r2SCAN+SOC predicts that hole transport in monoclinic Au2Tl2P2Se6 [C2/m] (remark: The undoped crystal's own electrons and holes change the coefficient by 10 μV/K or more up to 10¹⁸ per cm³ at 900 K, and the second set's often at heavier doping and lower temperature too. Those values hang on the gap, and on giving electrons and holes the same relaxation time. r2SCAN usually makes a gap too narrow. HSE06 gives these bands a gap of 1.55 eV) has a 600 K Seebeck coefficient when doped to 1e+18 carriers per cubic centimeter of 650 μV K⁻¹, a 600 K Seebeck coefficient when doped to 1e+19 carriers per cubic centimeter of 453 μV K⁻¹, a 600 K Seebeck coefficient when doped to 1e+20 carriers per cubic centimeter of 260 μV K⁻¹ and a 600 K Seebeck coefficient when doped to 1e+21 carriers per cubic centimeter of 84 μV K⁻¹.
r2SCAN meta-GGA gives triclinic FeSi4P4 [P1] a B/G of 1.19, a longitudinal wave velocity of 8.65 km/s, a speed of sound (transverse waves) of 5.44 km/s, a vm of 5.99 km/s, a Debye temp. of 709 K and a glass limit of κ_lat of 1.7 W/(m·K).
r2SCAN meta-GGA predicts that Hf8N7 [Fm-3m] has a ΔHf of -1.8 eV/atom.
r2SCAN meta-GGA predicts that monoclinic Pd8TiMg2 [C2/m] has an orbital-resolved DOS at EF for Ti 3d (eV⁻¹ per Ti atom) of 1.40 and an orbital-resolved DOS at EF for Pd 4d (eV⁻¹ per Pd atom) of 0.30.
r2SCAN+U predicts that V4O5F7 [P1] has a Néel temperature of 33 K, a mean-field critical temperature of 199 K, a Weiss constant θ of 168 K, a magnon bandwidth of 215 meV and a highest magnon speed of 5.1 km/s.
r2SCAN+rVV10 gives PbFCl-type LaSF(001) with a hexagonal C(0001) overlayer (remark: this method failed a lab check: work of separation) an interface separation energy of 0.29 J m-2.
r2SCAN+rVV10 gives cubic GaSc3N [Pm-3m] a cell volume per atom of 17 Å^3/atom.
r2SCAN meta-GGA gives Sc4IrAu2Zn [R-3m] an average Bader volume of Sc of 10.9 Å3, an average Bader volume of Ir of 28.6 Å3, an average Bader volume of Au of 27.7 Å3 and an average Bader volume of Zn of 20.5 Å3.